Simulation summary

Q: What does r2SCAN+rVV10 and r2SCAN give for MgAl2Te4 (magnesium aluminum telluride) (I-42m) (remark: signs depend on the cell's orientation)?
A: The piezo constant e14 is -0.10 C/m² and the piezo constant e36 is -0.13 C/m².

Task: estimate the r²SCAN result for SnNbO4 (tin niobium oxide) (Cm) (remark: signs depend on the cell's orientation).
Answer: piezo constant e31 0.61 C/m², piezo constant e32 -1.70 C/m², piezo constant e33 0.52 C/m² and piezo constant e35 0.56 C/m²